According to r2SCAN+rVV10, Cs2NaHoI6 (I4/m) has an electron effective mass m* of 1.60 m_0. According to r2SCAN+U, pyrophanite (MnTiO₃) (R3̄) (at 300 K) has a κL of 8.3 W m-1 K-1, a κL (isotopically pure) of 8.4 W m-1 K-1, a lattice thermal conductivity at a grain size of 100 nm of 5.3 W m-1 K-1, a lattice thermal diffusivity αL of 2.9 mm²/s, an isochoric volumetric heat capacity of 2.92 MJ/(m³ K) and a specific-heat-weighted anharmonic phonon linewidth in percent of frequency of 2.5. At the r2SCAN+rVV10 level, SrAu₂GeSe₄ (I222) shows an Au 5d PDOS per atom integrated over occupied states of 9.6, a centroid of the occupied Au 5d PDOS (E_VBM = 0) of -3.62 eV, a Ge 4s PDOS per atom integrated over occupied states of 1.3, a centroid of the occupied Ge 4s PDOS (E_VBM = 0) of -10.29 eV, a Ge 4p PDOS per atom integrated over occupied states of 2.3 and a Se 4p PDOS per atom integrated over occupied states of 4.7. At the r2SCAN+rVV10 level, MgB₇(011)/trigonal SiO₂(101̄0) shows a minimum interfacial distance of 1.49 Å. At the HSE06 level, Cs₂KVF₆ (011̄2) (R3̄m) (top layer F, then 2 Cs, from the bulk band edges) shows a surface ionisation energy of 4.81 eV. At the r2SCAN level, Li2YIn (Fm-3m) shows a reflection dip wavelength λ_dip of 650 nm and a reflectance at the dip minimum of 42 %. According to r2SCAN, Ba₂Pt₄Zn₃Sn (P4̄m2) has an electric field gradient (EFG) Vzz at barium nuclei of -2.39 ×10²¹ V/m², an EFG asymmetry (Ba) of 0.54, a Ba quadrupolar coupling magnitude of 13.7 MHz, a position of the highest-frequency peak in the barium NQR spectrum of 7.16 MHz, an electric field gradient (EFG) Vzz at tin nuclei of -6.86 ×10²¹ V/m² and an EFG asymmetry (Sn) of 0.00. At the diffusion Monte Carlo on cohesion (with LDA's fixed nodes) level, SiAs₄Te₇ (P3̄m1) shows a DMC atomization energy per atom of 2.74 eV per atom. According to r2SCAN, Y₄ZrN₅ (I4/m) has a Drude plasma energy of 4.0 eV, a square root of the mean-square Fermi velocity of 0.78 ×10⁶ m/s, a total density of states at EF (spin up + spin down) of 0.14 per eV per atom, a λe-ph of 0.35, a λtr of 0.40 and a median phonon energy weighted by α_tr²F(ω)/ω of 43 meV. According to r2SCAN+U and HSE06, Rb₂CrCl₅·H₂O (Pnma) has a strongest IR peak position of 3519 cm-1, an intensity of the strongest IR band of 2577 km/mol, a total infrared intensity of 5465 km/mol and a largest ωLO among the polar modes of 3546 cm-1. At the r2SCAN level, MnTiVSe₄ (Cm) shows a vibrational contribution to the free energy at 50 K of 30 meV atom⁻¹, a vibrational contribution to the free energy at 100 K of 26 meV atom⁻¹, a vibrational contribution to the free energy at 200 K of 8 meV atom⁻¹, a vibrational contribution to the free energy at 298 K of -22 meV atom⁻¹, a vibrational contribution to the free energy at 600 K of -157 meV atom⁻¹ and a vibrational contribution to the free energy at 1000 K of -394 meV atom⁻¹. According to HSE06, Sr₃ScSn₂O₉ (P3̄m1) has a calculated E_gap of 0.00 eV. At the HSE06 level, NiCoCrNbO6 (Pna21) shows a calculated E_gap of 3.22 eV. At the r2SCAN with HSE06 band edges level, a N_O center in Pb₅Zr₄TiO₁₅ (Cm) (site 2a at 0.4 0 0.42, in the growth that favours it most) shows a ΔHf (EF = E_VBM + Eg/2) of 2.84 eV. According to r2SCAN+SOC, Bi substituting for Ge (site 2 of 4) in SnSi2Ge3 (P-4m2) (1 in 12) has an energy of substitution of 1.60 eV. At the r2SCAN level, AsSO₅ (P1̄) shows a Bader partial charge averaged over As sites of 2.41 e, a Bader partial charge averaged over S sites of 4.07 e and a Bader partial charge averaged over O sites of -1.30 e. According to r2SCAN, ThTeS (P4/nmm) has a shear modulus G of 36 GPa and a Young's modulus (Y) of 94 GPa. At the r2SCAN level, the 119Sn Mössbauer spectrum of La5MgSn3 (P63/mcm) shows a δ(Sn) relative to CaSnO₃ or SnO₂ of 1.90 mm/s, a QS(Sn) of 0.55 mm/s, an electric field gradient (EFG) Vzz at tin nuclei of -6.49 ×10²¹ V/m² and an EFG asymmetry (Sn) of 0.42. According to r2SCAN, the 119Sn Mössbauer spectrum of Sr2Pd4In3Sn (P-4m2) has a δ(Sn) relative to CaSnO₃ or SnO₂ of 1.85 mm/s, a QS(Sn) of 0.46 mm/s, an electric field gradient (EFG) Vzz at tin nuclei of -5.50 ×10²¹ V/m² and an EFG asymmetry (Sn) of 0.00. At the BLYP level, In2PbBi2 (C2/m) (remark: doubtful) shows a density of electronic states g(E) within roughly 0.2 eV on either side of the Fermi level of 0.373 states/eV per atom. According to SevenNet-l3i5 (machine-learned potential), CuIn3Sb2S2 (P-4m2) has a lowest optical-branch frequency at the BZ center (negative for an imaginary mode) of 34.28 cm-1. At the Boltzmann equation in r2SCAN+rVV10 level, defect chalcopyrite HgIn₂Te₄ shows a coherence fraction κC/(κP + κC) at 300 K from r2SCAN BTE calculations of 3.00 %, a κph anisotropy ratio (max/min, 300 K, r2SCAN-BTE) of 1.06, a smallest eigenvalue of the κL tensor at 300 K (r2SCAN-BTE) of 1.45 W m-1 K-1, a r2SCAN BTE mode-averaged phonon linewidth normalized by frequency at 300 K of 1.60 % and an average κ_lat (r2SCAN+vdW, 300 K) of 1.51 W m-1 K-1. According to r2SCAN+rVV10 with HSE06 band edges, Mo(110)/Y₂Si₂O₇(110) has an electron injection barrier of 1.95 eV. According to r2SCAN+U, BaCo₂(P₂O₇)₂ (P1̄) has a C45 of 0.8 GPa, a C46 of -1.5 GPa and a C56 of -0.8 GPa.